WAlB4 in P6/mmm by HSE12s => lowest optical phonon at the zone centre (negative if imaginary) 123.0 cm⁻¹
AuNCO in Cmcm by rev-vdW-DF2 => lowest optical phonon at the zone centre (negative if imaginary) 25.99 cm⁻¹
orthorhombic Ge3Al5 in No. 65 by PET-OMAD-S (machine-learned potential) => lowest optical phonon at the zone centre (negative if imaginary) 26.68 cm⁻¹
rhombohedral HgCd4SeTe4 in No. 160 by Stillinger-Weber (force field) => lowest optical phonon at the zone centre (negative if imaginary) 28.29 cm⁻¹
NaIn3P2Te2 in P-4m2 by PET-OMAD-S (machine-learned potential) => lowest optical phonon at the zone centre (negative if imaginary) 23.77 cm⁻¹
cubic Fr2AgGaF6 in No. 225 by DFT-PBEsol => lowest optical phonon at the zone centre (negative if imaginary) 58.23 cm⁻¹, mean electronic relative permittivity 2.877, long-wavelength refractive index (mean over directions) 1.696, birefringence (extraordinary less ordinary index) 0.000
orthorhombic V5Mo3 in No. 25 by DFT-PBEsol => lowest optical phonon at the zone centre (negative if imaginary) 141.8 cm⁻¹, electron-phonon coupling constant λ 0.506, electrons' mean free path at 300 K 5.483 nm
rhombohedral ZrTe2 in No. 166 by optB88-vdW => lowest optical phonon at the zone centre (negative if imaginary) 18.42 cm⁻¹
monoclinic Cd2ScPd2 in No. 12 by BEEF-vdW => lowest optical phonon at the zone centre (negative if imaginary) 72.21 cm⁻¹
Pd7Cu in Fm-3m by GFN1-xTB (tight binding) => lowest optical phonon at the zone centre (negative if imaginary) 79.47 cm⁻¹
trigonal BaCd2N2 in No. 164 by DFT (LDA) => lowest optical phonon at the zone centre (negative if imaginary) 91.28 cm⁻¹
tetragonal SrPd2GaP in No. 107 by hybrid DFT (HSE06) => lowest optical phonon at the zone centre (negative if imaginary) 62.21 cm⁻¹
tetragonal BeSe in No. 136, -1% uniaxial strain along [001] by DFT (r2SCAN) => lowest optical phonon at the zone centre (negative if imaginary) 41.65 cm⁻¹, mean lattice thermal conductivity at 300 K 39.93 W/(m K), lattice thermal conductivity across the c axis at 300 K 32.10 W/(m K), lattice thermal conductivity along the c axis at 300 K 55.58 W/(m K), mean lattice thermal conductivity at 300 K with a single isotope of each element 51.34 W/(m K)
rhombohedral Li2TlPBr6 in No. 148 by hybrid DFT (HSE06) => lowest optical phonon at the zone centre (negative if imaginary) -38.10 cm⁻¹
hexagonal GdCuO2 in No. 194 by hybrid DFT (HSE06) => lowest optical phonon at the zone centre (negative if imaginary) 31.28 cm⁻¹
Hg8S7Se in P3m1 by DFT (r2SCAN) => lowest optical phonon at the zone centre (negative if imaginary) 13.18 cm⁻¹
orthorhombic Zr4AgCu in No. 65 by DFT-PBEsol => lowest optical phonon at the zone centre (negative if imaginary) 73.17 cm⁻¹, electron-phonon coupling constant λ 0.432, electrons' mean free path at 300 K 5.470 nm
rhombohedral Ba2Mg3Al in No. 166 by hybrid DFT (HSE06) => lowest optical phonon at the zone centre (negative if imaginary) 82.87 cm⁻¹
rhombohedral BaSrAuZn in No. 160 by SevenNet-l3i5 (machine-learned potential) => lowest optical phonon at the zone centre (negative if imaginary) 42.29 cm⁻¹
rhombohedral FeNi2Ag in No. 166 by hybrid DFT (HSE06) => lowest optical phonon at the zone centre (negative if imaginary) 63.82 cm⁻¹
Fr2MoOBr5 in I4mm by HISS => lowest optical phonon at the zone centre (negative if imaginary) 15.79 cm⁻¹
tetragonal Ca2OTe in No. 129 by DFT-PBEsol => lowest optical phonon at the zone centre (negative if imaginary) 58.94 cm⁻¹, mean electronic relative permittivity 5.881, long-wavelength refractive index (mean over directions) 2.425
trigonal Al8P4As3Sb in No. 156, -2.25% uniaxial strain along [11-20], other dimensions held by DFT-PBEsol => lowest optical phonon at the zone centre (negative if imaginary) 32.00 cm⁻¹
In6P5Sb in P3m1 by PET-OMat-S (machine-learned potential) => lowest optical phonon at the zone centre (negative if imaginary) 27.44 cm⁻¹, mean lattice thermal conductivity at 300 K 8.643 W/(m K), lattice thermal conductivity across the c axis at 300 K 10.38 W/(m K), lattice thermal conductivity along the c axis at 300 K 5.176 W/(m K), mean lattice thermal conductivity at 300 K with a single isotope of each element 8.671 W/(m K)
orthorhombic Fe6Al3VSi2 in No. 65, -0.8% uniaxial strain along [001] by DFT (r2SCAN) => lowest optical phonon at the zone centre (negative if imaginary) 195.1 cm⁻¹
trigonal BeCd2Te3 in No. 156, +2.4% biaxial strain in the (0001) plane, other dimensions held by DFT-PBEsol => lowest optical phonon at the zone centre (negative if imaginary) 21.99 cm⁻¹
rhombohedral Sb2Te3, +1.2% shear strain between [1-100] and [11-20] by MACE-MPA-0+D3(BJ) (machine-learned potential) => lowest optical phonon at the zone centre (negative if imaginary) 55.34 cm⁻¹
L12 TiPd3, +1.5% biaxial strain in the (111) plane by DFT-PBEsol => lowest optical phonon at the zone centre (negative if imaginary) 129.7 cm⁻¹
tetragonal Li2BaSrSb2 in No. 115 by SevenNet-l3i5 (machine-learned potential) => lowest optical phonon at the zone centre (negative if imaginary) 29.96 cm⁻¹
rhombohedral TlGaF6 in No. 148 by r2SCAN+D3(BJ)-ATM => lowest optical phonon at the zone centre (negative if imaginary) 119.1 cm⁻¹, mean electronic relative permittivity 2.571, long-wavelength refractive index (mean over directions) 1.603, birefringence (extraordinary less ordinary index) 0.023
LaAgSn in P63mc by DFT-PBEsol => lowest optical phonon at the zone centre (negative if imaginary) 71.27 cm⁻¹
tetragonal SrMg2Pb2 in No. 139 by PET-MAD-S 1.6 (machine-learned potential) => lowest optical phonon at the zone centre (negative if imaginary) 30.62 cm⁻¹